1. Sc$_8$(CN$_2$)$_3$N$_6$ in P$\bar{3}$1m: HSEsol unit-cell volume 268.9 Å³, number of formula units Z 1
2. LaYAl$_2$O$_6$ in P$\bar{3}$m1: DFT-LDA unit-cell volume 122.2 Å³, number of atoms in the cell 10, volume per atom 12.22 Å³
3. tetragonal BaTiO$_3$: PET-MAD-S 1.6 (machine-learned potential) unit-cell volume (Z = 1) 64.72 Å³, volume per atom 12.94 Å³
4. Li$_4$Ge in I4/m: r2SCAN+rVV10 unit-cell volume 155.4 Å³, number of formula units Z 2